Cu1 Ir1 Sc2 (#123) by r2SCAN → main component V_zz of the EFG tensor at Sc -0.72 ×10²¹ V/m², electric field gradient asymmetry η at the scandium nucleus 0.00, magnitude of C_Q(Sc) 3.81 MHz, Sc NQR frequency ν_NQR (highest line) 0.816 MHz, main component V_zz of the EFG tensor at Cu 1.12 ×10²¹ V/m², electric field gradient asymmetry η at the copper nucleus 0.00
Cu2 Ni1 Ta1 (#59) by r2SCAN → main component V_zz of the EFG tensor at Ta -13.0 ×10²¹ V/m², electric field gradient asymmetry η at the tantalum nucleus 0.94, magnitude of C_Q(Ta) 1000 MHz, Ta NQR frequency ν_NQR (highest line) 194 MHz, main component V_zz of the EFG tensor at Ni -2.66 ×10²¹ V/m², electric field gradient asymmetry η at the nickel nucleus 0.64
Na2 Pu1 S4 Sc1 (#10) by r2SCAN → main component V_zz of the EFG tensor at Sc 0.79 ×10²¹ V/m², electric field gradient asymmetry η at the scandium nucleus 0.82, magnitude of C_Q(Sc) 4.19 MHz, Sc NQR frequency ν_NQR (highest line) 0.834 MHz
BaGa2 (Imma) by r2SCAN → main component V_zz of the EFG tensor at Ba 8.41 ×10²¹ V/m², electric field gradient asymmetry η at the barium nucleus 0.48, magnitude of C_Q(Ba) 48.0 MHz, Ba NQR frequency ν_NQR (highest line) 24.9 MHz, main component V_zz of the EFG tensor at Ga 1.41 ×10²¹ V/m², electric field gradient asymmetry η at the gallium nucleus 0.69
Al2 Np2 O5 (#123) by r2SCAN+U → main component V_zz of the EFG tensor at Al 0.42 ×10²¹ V/m², electric field gradient asymmetry η at the aluminum nucleus 0.81, magnitude of C_Q(Al) 1.48 MHz, Al NQR frequency ν_NQR (highest line) 0.403 MHz
Bi1 In2 Pd8 (#12) by r2SCAN → main component V_zz of the EFG tensor at In -5.69 ×10²¹ V/m², electric field gradient asymmetry η at the indium nucleus 0.89, magnitude of C_Q(In) 106 MHz, In NQR frequency ν_NQR (highest line) 16.5 MHz, main component V_zz of the EFG tensor at Bi -21.9 ×10²¹ V/m², electric field gradient asymmetry η at the bismuth nucleus 0.24
C8H4CuN4NiS4 (P42/mmc) by r2SCAN+rVV10 → main component V_zz of the EFG tensor at Cu -2.50 ×10²¹ V/m², electric field gradient asymmetry η at the copper nucleus 0.00, magnitude of C_Q(Cu) 13.3 MHz, Cu NQR frequency ν_NQR (highest line) 6.64 MHz, main component V_zz of the EFG tensor at Ni -16.7 ×10²¹ V/m², electric field gradient asymmetry η at the nickel nucleus 0.19
O6 Pd1 Rh1 Sr2 (#12) by r2SCAN → main component V_zz of the EFG tensor at Sr -5.70 ×10²¹ V/m², electric field gradient asymmetry η at the strontium nucleus 0.96, magnitude of C_Q(Sr) 42.1 MHz, Sr NQR frequency ν_NQR (highest line) 6.46 MHz, main component V_zz of the EFG tensor at Rh -11.0 ×10²¹ V/m², electric field gradient asymmetry η at the rhodium nucleus 0.30
Ca3 Ga1 Ge2 (#62) by r2SCAN → main component V_zz of the EFG tensor at Ga 1.50 ×10²¹ V/m², electric field gradient asymmetry η at the gallium nucleus 0.47, magnitude of C_Q(Ga) 6.21 MHz, Ga NQR frequency ν_NQR (highest line) 3.22 MHz
sodium tetrathiophosphate (#217) by r2SCAN → main component V_zz of the EFG tensor at Na -1.14 ×10²¹ V/m², electric field gradient asymmetry η at the sodium nucleus 0.00, magnitude of C_Q(Na) 2.87 MHz, Na NQR frequency ν_NQR (highest line) 1.44 MHz, main component V_zz of the EFG tensor at P 0.00 ×10²¹ V/m², main component V_zz of the EFG tensor at S 19.6 ×10²¹ V/m²
SrPtF6 (P-31c) by r2SCAN → main component V_zz of the EFG tensor at Sr -1.34 ×10²¹ V/m², electric field gradient asymmetry η at the strontium nucleus 0.00, magnitude of C_Q(Sr) 9.92 MHz, Sr NQR frequency ν_NQR (highest line) 1.65 MHz, main component V_zz of the EFG tensor at F 21.2 ×10²¹ V/m², electric field gradient asymmetry η at the fluorine nucleus 0.06
RbMo3Se3 (P63/m) by r2SCAN → main component V_zz of the EFG tensor at Rb 2.40 ×10²¹ V/m², electric field gradient asymmetry η at the rubidium nucleus 0.00, magnitude of C_Q(Rb) 7.74 MHz, Rb NQR frequency ν_NQR (highest line) 3.87 MHz, main component V_zz of the EFG tensor at Mo -6.48 ×10²¹ V/m², electric field gradient asymmetry η at the molybdenum nucleus 0.73